rhombohedral N2ScTh (space group R-3m) | r²SCAN | density: 8.80 g/cm³ | cohesive energy: 6.68 eV/atom | states at Fermi level: 0.272 per eV per atom
monoclinic AgNa2O4Ta (space group P2/c) | r²SCAN | density: 6.52 g/cm³ | cohesive energy: 5.20 eV/atom
CaPdGe3 (space group I4mm) | GGA-PBEsol | density: 6.21 g/cm³ | states at Fermi level: 0.34 per eV per atom
TaBS4 (space group I41/amd) | r²SCAN | density: 5.10 g/cm³ | energy above competing phases: 135 meV/atom | cohesive energy: 5.02 eV/atom
orthorhombic NiPt2Si (space group Fmmm) | r²SCAN | density: 14.90 g/cm³ | energy above competing phases: 72 meV/atom | cohesive energy: 5.68 eV/atom | states at Fermi level: 0.26 per eV per atom
tetragonal LaPRu (space group P4/nmm) | GGA-PBE | density: 6.76 g/cm³ | energy above competing phases: 47 meV/atom | cohesive energy: 5.84 eV/atom | states at Fermi level: 0.17 per eV per atom
tetragonal Ba2H6Pd (space group I4/mmm) | r²SCAN | density: 4.82 g/cm³ | energy above competing phases: 74 meV/atom | cohesive energy: 2.97 eV/atom
hexagonal AsNiSc (space group P-62m) | r²SCAN | density: 6.51 g/cm³ | energy above competing phases: 39 meV/atom | cohesive energy: 4.90 eV/atom | states at Fermi level: 0.27 per eV per atom
tetragonal BaGeN2 (space group I-42d) | r2SCAN+rVV10 | density: 6.34 g/cm³ | energy above competing phases: 51 meV/atom | cohesive energy: 4.68 eV/atom
hexagonal AsHgNa (space group P6_3/mmc) | r²SCAN | density: 6.62 g/cm³ | energy above competing phases: 13 meV/atom | cohesive energy: 1.80 eV/atom | states at Fermi level: 0.04 per eV per atom
rhombohedral potassium iodate (space group R-3) | r²SCAN | density: 3.72 g/cm³ | cohesive energy: 3.08 eV/atom; vs observed: KIO3 (monoclinic): density 3.89 g/cm³ (298 K)
orthorhombic CsPbScSe3 (space group Cmcm) | r2SCAN+rVV10 | density: 4.98 g/cm³ | energy above competing phases: 112 meV/atom | cohesive energy: 4.06 eV/atom
orthorhombic CoLiSi2 (space group Cmcm) | GGA-PBE | density: 3.94 g/cm³ | energy above competing phases: 60 meV/atom | cohesive energy: 4.30 eV/atom | states at Fermi level: 0.41 per eV per atom
tetragonal H6Li2Ni (space group P4_2/mnm), NSP calculation | r²SCAN | density: 1.81 g/cm³ | cohesive energy: 2.57 eV/atom
monoclinic Au4K3Zn5 (space group Cm) | r2SCAN+rVV10 | density: 6.69 g/cm³ | cohesive energy: 2.40 eV/atom | states at Fermi level: 0.35 per eV per atom
monoclinic Br6K2Sb (space group P2_1/c) | r²SCAN | density: 3.70 g/cm³ | cohesive energy: 2.59 eV/atom | states at Fermi level: 0.62 per eV per atom
orthorhombic AlAsGaP (space group Pmm2), superlattice with a 3 + 3 repeat | GGA-PBEsol | density: 3.912 g/cm³ | mean distance to the nearest neighbour: 2.394 Å | lattice constant a: 3.935 Å | lattice constant b: 3.936 Å | lattice constant c: 16.66 Å | mean distance from Al to its 4 nearest neighbours: 2.411 Å
trigonal divanadium carbide (space group P-3m1) | GGA-PBEsol | density: 5.964 g/cm³ | mean distance to the nearest neighbour: 2.004 Å | lattice constant a: 2.859 Å | lattice constant c: 4.479 Å | mean distance from the V site to its 3 nearest neighbours: 2.004 Å; vs observed: density 5.75 g/cm³ (Mo2C type, x-ray), a = 2.9, c = 4.587 Å (Mo2C type)
LiSc2Ir (space group Fm-3m) | r²SCAN | density: 6.93 g/cm³ | cohesive energy: 4.88 eV/atom | states at Fermi level: 0.59 per eV per atom
LiIr2Ga (space group Fm-3m) | r²SCAN | density: 14.85 g/cm³ | cohesive energy: 5.01 eV/atom | states at Fermi level: 0.76 per eV per atom
cubic cesium calcium bromide | r²SCAN | density: 3.68 g/cm³ | energy above competing phases: -14 meV/atom | cohesive energy: 3.61 eV/atom; vs observed: CsCaBr3 (Pm-3m): density 3.72 g/cm³ (Eu2+-doped)
tetragonal Al2CoFe (space group I4/mmm) | r²SCAN | density: 5.88 g/cm³ | energy above competing phases: 21 meV/atom | cohesive energy: 4.51 eV/atom | states at Fermi level: 0.22 per eV per atom
hexagonal CuLuSn (space group P6_3/mmc) | r²SCAN | density: 9.65 g/cm³ | energy above competing phases: 90 meV/atom | cohesive energy: 4.36 eV/atom | states at Fermi level: 0.32 per eV per atom
monoclinic F6SnZr (space group P2/c) | r2SCAN+rVV10 | density: 5.01 g/cm³ | energy above competing phases: -6 meV/atom | cohesive energy: 5.32 eV/atom; vs observed: F6SnZr (phase not stated): density 4.21 g/cm³ (298 K)
Bi2O3 (space group C2/c) | r²SCAN | density: 9.15 g/cm³ | energy above competing phases: 43 meV/atom | cohesive energy: 3.86 eV/atom; vs observed: Bi2O3 (P21/c): cohesive energy 1735.6 kJ/mol (298 K, enthalpy of atomisation at 298.15 K); Bi2O3 (α (bismite), P21/c): density 9.371 g/cm³ (298 K, X-ray density)
rhombohedral O12Sr3Ta2Ti2 (space group R32) | r²SCAN | density: 6.24 g/cm³ | energy above competing phases: 32 meV/atom | cohesive energy: 6.75 eV/atom
orthorhombic cobalt dioxide (space group Cmcm) | r2SCAN+U | density: 4.80 g/cm³ | energy above competing phases: 351 meV/atom
tetragonal sodium perrhenate (space group I4_1/amd) | r²SCAN | density: 4.92 g/cm³ | cohesive energy: 5.29 eV/atom; vs observed: NaReO4 (I41/a): density 5.24 g/cm³
monoclinic CuF6FeK (space group Cc) | r²SCAN | density: 3.29 g/cm³ | energy above competing phases: 29 meV/atom | cohesive energy: 4.10 eV/atom
KBaFe4As4 (space group Cmmm) | r²SCAN | density: 5.44 g/cm³ | energy above competing phases: 4 meV/atom | cohesive energy: 3.84 eV/atom | states at Fermi level: 0.40 per eV per atom
rhombohedral Cs6Fe4O9 (space group R-3) | r2SCAN+rVV10 | density: 5.01 g/cm³ | energy above competing phases: 0 meV/atom | cohesive energy: 4.37 eV/atom
rhombohedral F7LaPb2 (space group R-3m) | r2SCAN+rVV10 | density: 7.26 g/cm³ | energy above competing phases: 37 meV/atom | cohesive energy: 5.01 eV/atom